crystal	symmetry	functional	atomic volume [Å³ per atom]
GeSn2Se2Te	Fmm2	OFR2	26.4